Computed values

* C9H7FO4 (space group P-1): r²SCAN+rVV10 mean Bader basin volume (C) 8.8 Å³, mean Bader basin volume (H) 5.2 Å³, mean Bader basin volume (O) 16.4 Å³, mean Bader basin volume (F) 14.3 Å³
* hexagonal Al3Hf4 (space group #191): r2SCAN mean Bader basin volume (Hf) 18.9 Å³, mean Bader basin volume (Al) 19.3 Å³
* orthorhombic MgO10P2Sn2 (space group #43): r2SCAN mean Bader basin volume (Mg) 5.4 Å³, mean Bader basin volume (Sn) 10.1 Å³, mean Bader basin volume (P) 2.8 Å³, mean Bader basin volume (O) 15.2 Å³
* MoO2(TeO3) (space group P21/c): r²SCAN+rVV10 mean Bader basin volume (Mo) 9.1 Å³, mean Bader basin volume (Te) 15.9 Å³, mean Bader basin volume (O) 13.8 Å³
* GeNb2O6 (space group Cc): r2SCAN mean Bader basin volume (Ge) 17.5 Å³, mean Bader basin volume (Nb) 9.2 Å³, mean Bader basin volume (O) 13.1 Å³
* orthorhombic BaH4Se3 (space group #26): r²SCAN+rVV10 mean Bader basin volume (Ba) 28.5 Å³, mean Bader basin volume (H) 6.8 Å³, mean Bader basin volume (Se) 35.5 Å³
* Zn2RhO4 (space group P4122): r2SCAN mean Bader basin volume (Zn) 9.7 Å³, mean Bader basin volume (Rh) 10.7 Å³, mean Bader basin volume (O) 11.5 Å³
* monoclinic trichloroethane (space group #14): r²SCAN+rVV10 mean Bader basin volume (C) 7.7 Å³, mean Bader basin volume (H) 5.7 Å³, mean Bader basin volume (Cl) 28.8 Å³
* Sr2MgAsP (space group Cmc21): r²SCAN+rVV10 mean Bader basin volume (Sr) 20.8 Å³, mean Bader basin volume (Mg) 7.1 Å³, mean Bader basin volume (As) 43.4 Å³, mean Bader basin volume (P) 46.0 Å³
* monoclinic RuSe5Y6 (space group #12): r2SCAN mean Bader basin volume (Y) 16.2 Å³, mean Bader basin volume (Ru) 35.3 Å³, mean Bader basin volume (Se) 32.9 Å³
* tetragonal Cu2GeNi (space group #139): r2SCAN mean Bader basin volume (Cu) 11.1 Å³, mean Bader basin volume (Ni) 11.4 Å³, mean Bader basin volume (Ge) 13.8 Å³
* monoclinic Cu2Pd3Y2 (space group #12): r2SCAN mean Bader basin volume (Y) 14.9 Å³, mean Bader basin volume (Pd) 21.4 Å³, mean Bader basin volume (Cu) 15.6 Å³
* orthorhombic mercury(II) hydroxide fluoride (space group #19): r2SCAN mean Bader basin volume (Hg) 20.3 Å³, mean Bader basin volume (O) 14.3 Å³, mean Bader basin volume (H) 1.3 Å³, mean Bader basin volume (F) 15.2 Å³
* orthorhombic B4Ir2Rh3Y2 (space group #69): r2SCAN mean Bader basin volume (Y) 14.4 Å³, mean Bader basin volume (Rh) 16.7 Å³, mean Bader basin volume (Ir) 18.9 Å³, mean Bader basin volume (B) 8.3 Å³
* monoclinic FeLa2NiO6 (space group #12): r²SCAN+U mean Bader basin volume (La) 17.3 Å³, mean Bader basin volume (Ni) 7.7 Å³, mean Bader basin volume (Fe) 6.8 Å³, mean Bader basin volume (O) 11.5 Å³
* BaSrPdSi3 (space group Fmmm): r2SCAN mean Bader basin volume (Ba) 26.3 Å³, mean Bader basin volume (Sr) 20.0 Å³, mean Bader basin volume (Pd) 26.1 Å³, mean Bader basin volume (Si) 24.8 Å³
* monoclinic F8InPu2 (space group #8): r²SCAN+U mean Bader basin volume (In) 26.8 Å³, mean Bader basin volume (Pu) 16.1 Å³, mean Bader basin volume (F) 14.3 Å³
* tetragonal Ge4InLa2Ni3 (space group #115): r2SCAN mean Bader basin volume (La) 21.2 Å³, mean Bader basin volume (Ni) 15.2 Å³, mean Bader basin volume (In) 19.6 Å³, mean Bader basin volume (Ge) 19.2 Å³
* triclinic Br8H2PuRb (space group #2): r²SCAN+rVV10 mean Bader basin volume (Rb) 29.8 Å³, mean Bader basin volume (Pu) 17.9 Å³, mean Bader basin volume (H) 4.9 Å³, mean Bader basin volume (Br) 37.6 Å³
* tetragonal Ga4PtRh5 (space group #123): r2SCAN mean Bader basin volume (Rh) 15.7 Å³, mean Bader basin volume (Pt) 17.5 Å³, mean Bader basin volume (Ga) 10.5 Å³
* tetragonal I14K4La6Os (space group #128): r²SCAN+rVV10 mean Bader basin volume (K) 23.6 Å³, mean Bader basin volume (La) 24.2 Å³, mean Bader basin volume (Os) 39.2 Å³, mean Bader basin volume (I) 53.7 Å³
* tetragonal AgBi2Ca (space group #129): r²SCAN+rVV10 mean Bader basin volume (Ca) 14.7 Å³, mean Bader basin volume (Ag) 22.6 Å³, mean Bader basin volume (Bi) 34.7 Å³
* hexagonal Ge5Y3 (space group #190): r2SCAN mean Bader basin volume (Y) 16.3 Å³, mean Bader basin volume (Ge) 24.6 Å³
* TaNb3C2As2 (space group P3m1): r2SCAN mean Bader basin volume (Ta) 12.4 Å³, mean Bader basin volume (Nb) 12.5 Å³, mean Bader basin volume (C) 11.9 Å³, mean Bader basin volume (As) 20.4 Å³